DFT results

[r²SCAN] W₄Cr₃ (space group R3̄m, no. 166): volume of the conventional unit cell (hexagonal axes) = 297.0 Å³, number of formula units Z = 3
[MACE-MPA-0 (machine-learned potential)] V2GaC (space group P63/mmc): conventional cell volume = 95.71 Å³, number of atoms in the cell = 8